Computed values

GeBi₂Se₄ (R3̄m, rhombohedral), freestanding sheet, 1 ML by r²SCAN+rVV10 → energy of cleavage 0.3 J m-2
PtSSe (P-3m1), sheet, 1 layer by BEEF-vdW → energy of cleavage 0.2 J m-2
HfSnSSe3 (Pm), sheet, 3 layers by r²SCAN+rVV10 → energy of cleavage 0.3 J m-2
TiMoSe4 (Cm), sheet, 3 layers by r²SCAN+D3(BJ) → energy of cleavage 0.5 J m-2
CdSn₂O₂Br₂ (C2/m, monoclinic), freestanding sheet, 3L by LDA → energy of cleavage 0.2 J m-2
Hf₄SSe₆Te (Cm, monoclinic), freestanding sheet, 1 ML by r²SCAN+D3(BJ)-ATM → energy of cleavage 0.3 J m-2
Sn2Mo2S5Se3 (Cm), sheet, 1 layer by HSE06+D3 → energy of cleavage 0.3 J m-2
In2Te5 (C2/m), sheet, 3 layers by PET-OMAD-S+D3(BJ) (machine-learned potential) → energy of cleavage 0.7 J m-2
CoPt₃Se₈ (R3̄m, rhombohedral), freestanding sheet, 1 ML by rVV10 → energy of cleavage 0.5 J m-2
TaS₅ (P2₁/m, monoclinic), freestanding sheet, 1 ML by r²SCAN+D3(BJ) → energy of cleavage 0.3 J m-2
ordered Sb₂S₁.₅Te₁.₅ (P2/m, monoclinic), freestanding sheet, 2L by MACE-MPA-0+D3(BJ) (machine-learned potential) → energy of cleavage 0.4 J m-2
Mo2ReS5Te (Cm), sheet, 1 layer by rVV10 → energy of cleavage 0.5 J m-2